At the r²SCAN level, Mg3Rh [Pmmn] shows a Rh 4d partial density of states at the Fermi level per eV per Rh atom of 0.49.
At the r2SCAN+rVV10 level, Au2Bi6Pt [P-31m] shows a Pt 5d partial density of states at the Fermi level per eV per Pt atom of 0.27, an Au 5d partial density of states at the Fermi level per eV per Au atom of 0.10, a Bi 6s partial density of states at the Fermi level per eV per Bi atom of 0.040 and a Bi 6p partial density of states at the Fermi level per eV per Bi atom of 0.50.
According to r²SCAN, Pt9TiZn2 [P4/mmm] has a Ti 3d partial density of states at the Fermi level per eV per Ti atom of 0.56, a Pt 5d partial density of states at the Fermi level per eV per Pt atom of 0.81 and a Zn 3d partial density of states at the Fermi level per eV per Zn atom of 0.015.
At the r²SCAN level, ScMg2Rh4In [P4/mmm] shows a Sc 3d partial density of states at the Fermi level per eV per Sc atom of 0.25, a Rh 4d partial density of states at the Fermi level per eV per Rh atom of 0.42, an In 5s partial density of states at the Fermi level per eV per In atom of 0.035 and an In 5p partial density of states at the Fermi level per eV per In atom of 0.33.